Computed values

According to r2SCAN, orthorhombic KNp2S6 [Immm, orthorhombic] has a cell volume V (Z = 2) of 452.0 Å³. At the r2SCAN level, cubic ZrMnNi4 [F-43m, cubic] shows a cell volume V (Z = 4) of 307.2 Å³ and a volume per atom of 12.80 Å³. At the PBEsol level, monoclinic Fe4Si3Ge5 [C2, monoclinic] shows a cell volume V of 372.5 Å³ and a number of formula units Z of 2. According to r2SCAN, chalcopyrite silver gallium sulfide [I-42d, tetragonal] has a cell volume V of 343.8 Å³, a number of atoms in the cell of 16 and a volume per atom of 21.49 Å³.